At the DFT (PBE) level, tetragonal Na2MnZnSb2 (P-4m2, no. 115) shows a magnetic moment of 0.00 μB per formula unit.
At the HSEsol level, hexagonal Ba14Ag14Sb13P (P-6, no. 174) shows a net moment per formula unit of 0.00 μB.
At the r2SCAN+D4 level, monoclinic SbAsCl3F5 (P21/m, no. 11) shows a magnetic moment of 0.00 μB per formula unit.
According to r2SCAN meta-GGA, Fe7Ge4 (P-6m2) has a total magnetic moment of 16.26 μB per formula unit.
At the r2SCAN meta-GGA level, rhombohedral Rb2Fe2O3Se (R32, no. 155) shows a total spin moment of 0.00 μB per formula unit.
According to HSE06 hybrid DFT, rhombohedral strontium phosphide (R-3, no. 148) has a total magnetic moment of 0.00 μB per formula unit.
At the optB86b-vdW level, tetragonal HfBi (P4/nmm, no. 129) shows a magnetic moment per formula unit of 0.00 μB.
According to r2SCAN meta-GGA, trigonal MoB3As5 (P3m1, no. 156) has a total spin moment of 0.00 μB/formula unit.
At the r2SCAN meta-GGA level, tetragonal LuUCu4Si4 (P4/mmm, no. 123) shows a total spin moment of 0.00 μB/formula unit.
At the r2SCAN+rVV10 level, trigonal InGeTe3 (P-31m, no. 162) shows a total magnetic moment of 0.00 μB/formula unit.
According to r2SCAN meta-GGA, MnPt2 (I41/amd) has a magnetic moment of 0.00 μB per formula unit.
According to DFT (PBEsol), tetragonal CrWMn2Rh12 (I4/mmm, no. 139) (remark: another spin order may be lower) has a magnetic moment of 6.75 μB per formula unit.
At the r2SCAN meta-GGA level, monoclinic Sc4SnO (C2/c, no. 15) shows a M_tot per f.u. of 0.00 μ_B.
According to r2SCAN meta-GGA, monoclinic Zn4In2O6(O2) (P2/m, no. 10) has a magnetic moment per formula unit of 0.00 μB.
According to HSE06 hybrid DFT, cubic Sc2CoGa (Fm-3m, no. 225) (remark: not the ground state) has a net moment per formula unit of 1.25 μB.
According to r2SCAN meta-GGA, monoclinic Cs2Cd2O3 (P21/c, no. 14) has a net moment of 0.00 μB/formula unit.
At the HSE06 hybrid DFT level, monoclinic Ca2AlTaO6 (P21/c, no. 14) shows a M_tot per f.u. of 0.00 μ_B.
At the mBEEF level, Fe3Pd (Immm) (remark: another spin order may be lower) shows a total spin moment per formula unit of 8.9 μB.
According to r2SCAN+rVV10, monoclinic Tl4SnS4 (C2/m, no. 12) has a magnetic moment per formula unit of 0.00 μB.
At the r2SCAN meta-GGA level, VMo2Cr (F-43m) shows a magnetic moment of 0.54 μB/formula unit.
At the r2SCAN meta-GGA level, trigonal Cu2HfS3 (P31c, no. 159) shows a total magnetic moment of 0.00 μB per formula unit.
According to r2SCAN meta-GGA, hexagonal Ti4B2C2O (P63/mmc, no. 194) has a magnetic moment of 0.00 μB per formula unit.
According to rev-vdW-DF2, CsSnS3 (P-1) has a magnetic moment of 0.00 μB/formula unit.
According to r2SCAN meta-GGA, tetragonal Y8Rh3Pd21 (P4/mmm, no. 123) has a magnetic moment of 0.00 μB/formula unit.
At the LDA (VWN) level, AuCu3-type PuAl3 shows a total moment μ_tot of 0.00 μB per formula unit.
According to r2SCAN meta-GGA, rhombohedral Mn3CoNi2 (R32, no. 155) has a total spin moment of 6.09 μB/formula unit.
According to DFT-LDA, cubic iron(II,III) oxide has a magnetic moment of 3.73 μB/formula unit.
At the r2SCAN+U level, cubic Cs2Ni2Mo3O12 (P213, no. 198) (remark: the magnetic order is undecided) shows a magnetic moment of 0.00 μB per formula unit.
At the r2SCAN0 level, tetragonal lithium phosphate (I-42m, no. 121) shows a magnetic moment of 0.00 μB per formula unit.
At the DFT (PBEsol) level, rhombohedral Ti2Ga6SiC (R-3m, no. 166) shows a M_tot per f.u. of 0.00 μ_B.
According to DFT (PBE), cubic LaVN3 (Pm-3m, no. 221) has a net magnetic moment of 0.00 μB per formula unit.
At the r2SCAN+rVV10 level, chalcopyrite-type zinc silicon phosphide shows a net magnetic moment of 0.00 μB/formula unit.